Calculated properties

Task: estimate the phonons alone in r2SCAN, at 300 K result for B1 neodymium antimonide.
Answer: electron mean free path λ at 300 K (r2SCAN) 29.3 nm

Task: estimate the phonons alone in r2SCAN, at 300 K result for orthorhombic RbAg3Au2 (No. 63).
Answer: electron mean free path λ at 300 K (r2SCAN) 20.7 nm

Q: What does phonons alone in r2SCAN, at 300 K give for VReB2 (Amm2)?
A: The electron mean free path λ at 300 K (r2SCAN) is 5.2 nm.

Task: estimate the phonons alone in r2SCAN, at 300 K result for orthorhombic Hf4GaN2 (No. 63).
Answer: electron mean free path λ at 300 K (r2SCAN) 5.8 nm